Computed values

MACE-MPA-0 (machine-learned potential) gives MnFe9CoPt [P4mm] a conventional cell volume (12 atoms) of 146.0 Å³.

r²SCAN predicts that CuCoAl [P-62m] (remark: doubtful) has a conventional cell volume (9 atoms) of 108.7 Å³.

r²SCAN predicts that Sr2Rh4GaGe3 [P-4m2] has a conventional cell volume (Z = 1) of 187.0 Å³.

r²SCAN predicts that Mg2TaO4 [Immm] has a conventional cell volume (28 atoms) of 318.6 Å³ and a volume per atom of 11.38 Å³.

r²SCAN gives VAsP [C2/m] a conventional cell volume of 176.5 Å³ and a number of formula units Z of 4.

GGA-PBEsol predicts that TiSiN [I4_1md] has a conventional cell volume of 132.3 Å³ and a number of atoms in the cell of 12.

r²SCAN gives In4AsSb3 [I-42m] a conventional cell volume of 535.5 Å³, a number of formula units Z of 2 and a volume per atom of 33.47 Å³.

r²SCAN gives RhBe5 [F-43m] a conventional cell volume (Z = 4) of 208.8 Å³.

r2SCAN+D3(BJ) gives LiNbO3-type ZnGeO3 [R3c] a conventional cell volume (hexagonal axes) of 284.7 Å³ and a number of formula units Z of 6.

r2SCAN+U gives AcVO4 [P2_1/c] a conventional cell volume (Z = 4) of 358.6 Å³ and a volume per atom of 14.94 Å³.

GGA-PBE predicts that MnPtAu2 [I4/mmm] has a conventional cell volume of 131.8 Å³, a number of formula units Z of 2 and a volume per atom of 16.48 Å³.

r2SCAN+rVV10 predicts that chalconatronite (Na2Cu(CO3)2·3H2O) has a conventional cell volume of 783.2 Å³, a number of atoms in the cell of 80 and a volume per atom of 9.790 Å³.

PET-MAD-S 1.6 (machine-learned potential) predicts that Ti4NbRuC3N3 [Pm] has a conventional cell volume of 121.6 Å³, a number of formula units Z of 1 and a volume per atom of 10.13 Å³.

r²SCAN gives Mg17TlAl11 [Cm] a conventional cell volume (58 atoms) of 1163 Å³.

r2SCAN+rVV10 gives LaNiGe2 [Cmcm] a conventional cell volume of 305.5 Å³ and a number of atoms in the cell of 16.

LDA predicts that Ti3SSe5 [Cm] has a conventional cell volume of 353.0 Å³ and a number of formula units Z of 2.